Q: What does SCAN give for O substituting for N in BaCa2NSb in P4/mmm (25% O) (remark: doubtful)?
A: The net spin moment of the cell is 0.481 μB and the largest spin moment on one atom is 0.044 μB.

Q: What does optB88-vdW give for N substituting for O (site 1 of 3) in MgZnGeO4 in C2/m (4.17% N)?
A: The net spin moment of the cell is 1 μB and the largest spin moment on one atom is 0.497 μB.

Task: estimate the WC result for I replacing Se (ISe) in WMo3Se2Te6 in P-6m2 (1 in 6) (remark: doubtful: the moment doesn't fit the electron count, so bands are partly filled on this k-mesh).
Answer: net spin moment of the cell 0.611 μB and largest spin moment on one atom 0.114 μB

Task: estimate the DFT (PBEsol) result for a neutral Ge vacancy in Mg2GeSiO6 in R3 (40-atom cell).
Answer: net spin moment of the cell 4 μB and largest spin moment on one atom 0.340 μB

Q: What does LAK give for B substituting for Si in GeSiN2O in P21 (25% B)?
A: The net spin moment of the cell is 1 μB and the largest spin moment on one atom is 0.287 μB.

Task: estimate the DFT (PBE) result for a neutral Co vacancy (VCo) in magnesium cobaltite in Fd-3m (28-atom cell).
Answer: net spin moment of the cell 3 μB and largest spin moment on one atom 0.393 μB

Task: estimate the DFT (PBEsol) result for Pb replacing Bi (PbBi) (7-fold site) in MnBi2Se4 in P-1 (1 in 8) (remark: not the ground state).
Answer: net spin moment of the cell 19 μB and largest spin moment on one atom 4.073 μB

Task: estimate the vdW-DF-C09 result for C replacing N (CN) in germanium nitride in I-43d (12.5% C) (remark: doubtful).
Answer: net spin moment of the cell 0.000 μB and largest spin moment on one atom 0.000 μB

Q: What does r2SCAN meta-GGA give for Si replacing As (SiAs) in SrIn2As2 in P63/mmc (1 in 12) (remark: doubtful: the moment doesn't fit the electron count, so bands are partly filled on this k-mesh)?
A: The net spin moment of the cell is 0.556 μB and the largest spin moment on one atom is 0.042 μB.

Task: estimate the DFT (PBE) result for Hg substituting for Na (site 2 of 2) in Na2TaNbO6 in C2 (25% Hg).
Answer: net spin moment of the cell 1 μB and largest spin moment on one atom 0.327 μB

Task: estimate the DFT (PBE) result for a neutral O vacancy (VO) (next to 1 Nb) in K2TaNbO6 in P4mm (30-atom cell) (remark: doubtful: the moment doesn't fit the electron count, so bands are partly filled on this k-mesh).
Answer: net spin moment of the cell 0.922 μB and largest spin moment on one atom 0.157 μB

Q: What does DFT (PBEsol) give for Ga replacing Zn (GaZn) (site 2 of 2) in Zn3P2S8 in P-4n2 (1 in 6) (remark: doubtful)?
A: The net spin moment of the cell is 0.083 μB and the largest spin moment on one atom is 0.028 μB.